amorphous Sn58Al23In19 oxide by r²SCAN+rVV10 (remark: a learned potential made the glass) → vibrational contribution to the entropy at 300 K 2.24 k_B per atom, zero point energy EZP 72.1 meV per atom
amorphous hafnium bismuth silicon oxide (Bi/(Hf+Bi+Si) = 0.28, Si/(Hf+Bi+Si) = 0.18) by r²SCAN+rVV10 (remark: a learned potential made the glass) → vibrational contribution to the entropy at 300 K 2.61 k_B per atom, zero point energy EZP 68.9 meV per atom
amorphous aluminum hafnium oxide (Hf/(Al+Hf) = 0.32) by r²SCAN+rVV10 (remark: a learned potential made the glass) → vibrational contribution to the entropy at 300 K 1.88 k_B per atom, zero point energy EZP 82.8 meV per atom
amorphous Te-Ge-Sb-Ag (23 at.% Ge, 11 at.% Sb and 10 at.% Ag, balance Te) by r²SCAN+rVV10 (remark: a learned potential made the glass) → vibrational contribution to the entropy at 300 K 5.82 k_B per atom, zero point energy EZP 18.7 meV per atom
amorphous ITZO (In:Zn:Sn = 78:13:9) by r²SCAN+rVV10 (remark: a learned potential made the glass) → vibrational contribution to the entropy at 300 K 2.68 k_B per atom, zero point energy EZP 60.1 meV per atom
amorphous Si:H (19 at.% H, 2.291 g/cm3) by r²SCAN+rVV10 (remark: a learned potential made the glass) → vibrational contribution to the entropy at 300 K 2.15 k_B per atom, zero point energy EZP 87.6 meV per atom
amorphous Se-Ge-As-Sb (9 at.% Ge, 5 at.% As and 5 at.% Sb, balance Se) by r²SCAN+rVV10 (remark: a learned potential made the glass) → vibrational contribution to the entropy at 300 K 5.20 k_B per atom, zero point energy EZP 25.4 meV per atom
amorphous Hf70Si30 oxynitride with 50% N by r²SCAN+rVV10 (remark: a learned potential made the glass) → vibrational contribution to the entropy at 300 K 2.19 k_B per atom, zero point energy EZP 79.6 meV per atom
amorphous TiTaZr (atomic ratio Ti:Ta:Zr = 60:20:20) by r2SCAN (remark: a learned potential made the glass; some cells are partly ordered) → vibrational contribution to the entropy at 300 K 4.31 k_B per atom, zero point energy EZP 29.1 meV per atom
amorphous Al51Si49 oxide by r²SCAN+rVV10 (remark: a learned potential made the glass) → vibrational contribution to the entropy at 300 K 1.66 k_B per atom, zero point energy EZP 98.1 meV per atom
amorphous silicon sodium boron oxide (Na/(Si+Na+B) = 0.33, B/(Si+Na+B) = 0.07) by r²SCAN+rVV10 (remark: a learned potential made the glass) → vibrational contribution to the entropy at 300 K 2.04 k_B per atom, zero point energy EZP 94.2 meV per atom
amorphous Si78Al22 oxynitride with 21% N by r²SCAN+rVV10 (remark: a learned potential made the glass) → vibrational contribution to the entropy at 300 K 1.55 k_B per atom, zero point energy EZP 103 meV per atom